Simulation summary

With BLYP, we obtain for fluorite UO2 a unit-cell volume of 166.4 Å³, a number of formula units Z of 4 and a volume per atom of 13.87 Å³.
With DFT (r2SCAN), we obtain for Ca2NbSnO6 (I4/m, tetragonal) a conventional cell volume (Z = 2) of 254.5 Å³.
Calculations on ZnGeSe3 (R-3, rhombohedral) with DFT-LDA (remark: doubtful: it relaxed to a cell whose proportions differ from the given one's by over 8%) yield a cell volume V (hexagonal axes, 30 atoms) of 644.6 Å³.
Calculations on Bi2Se2Te (R3m, rhombohedral) with r2SCAN+D4 yield a cell volume V (hexagonal axes) of 467.3 Å³ and a number of formula units Z of 3.